Computed values

Within DFT (r2SCAN), V₅MoAl₂ (space group I4/mmm, tetragonal) is found to have an interband ε2 (0.5 eV) of 16, an interband ε2 (0.75 eV) of 30, an interband ε2 (1 eV) of 48, an interband ε2 (1.25 eV) of 50, an interband ε2 (1.5 eV) of 41 and an interband ε2 (2 eV) of 35.
Within DFT (r2SCAN), Mg₅Zn₄Al₄ (space group I4/m, tetragonal) is found to have an interband ε2 (3 eV) of 7.6 and an interband ε2 (5 eV) of 1.8.
Y₂Ni₃IrGa₄ (space group P-4m2, tetragonal) was studied in DFT (r2SCAN), where its interband ε2 (3 eV) equals 9.2 and its interband ε2 (5 eV) equals 6.8.
Y2Pd6P3 (space group P-62m) was studied in DFT (r2SCAN), where its interband ε2 (0.5 eV) equals 59, its interband ε2 (0.75 eV) equals 37, its interband ε2 (1 eV) equals 30, its interband ε2 (1.25 eV) equals 33, its interband ε2 (1.5 eV) equals 24 and its interband ε2 (2 eV) equals 18.
Within DFT (r2SCAN), α-MoGe₂ is found to have an interband ε2 (0.5 eV) of 8.5, an interband ε2 (0.75 eV) of 8.4, an interband ε2 (1 eV) of 8.5, an interband ε2 (1.25 eV) of 8.6, an interband ε2 (1.5 eV) of 8.4 and an interband ε2 (2 eV) of 11.
Within DFT (r2SCAN), NdNi₂In (space group Pmma, orthorhombic) is found to have an interband ε2 (0.5 eV) of 83, an interband ε2 (0.75 eV) of 55, an interband ε2 (1 eV) of 40, an interband ε2 (1.25 eV) of 31, an interband ε2 (1.5 eV) of 22 and an interband ε2 (2 eV) of 18.
Within DFT (r2SCAN), Ag₅SeF₄ (space group I4/m, tetragonal) is found to have an interband ε2 (0.5 eV) of 9.0, an interband ε2 (0.75 eV) of 1.6, an interband ε2 (1 eV) of 1.5, an interband ε2 (1.25 eV) of 6.2, an interband ε2 (1.5 eV) of 3.8 and an interband ε2 (2 eV) of 2.1.
Within DFT (r2SCAN), Li₂CdPb (space group F-43m, cubic) is found to have an interband ε2 (3 eV) of 25 and an interband ε2 (5 eV) of 3.2.
Within DFT (r2SCAN), Ta5Ru6Zn (space group Cmmm) is found to have an interband ε2 (3 eV) of 29 and an interband ε2 (5 eV) of 16.
NbPdAu (space group I4mm, tetragonal) was studied in DFT (r2SCAN), where its interband ε2 (0.5 eV) equals 99, its interband ε2 (0.75 eV) equals 67, its interband ε2 (1 eV) equals 48, its interband ε2 (1.25 eV) equals 37, its interband ε2 (1.5 eV) equals 27 and its interband ε2 (2 eV) equals 17.
Within DFT (r2SCAN), Zn3Al2 (space group Fddd) is found to have an interband ε2 (3 eV) of 11 and an interband ε2 (5 eV) of 1.5.
LaRuGeO (space group P4/nmm, tetragonal) was studied in r2SCAN+rVV10, where its interband ε2 (3 eV) equals 6.8 and its interband ε2 (5 eV) equals 6.1.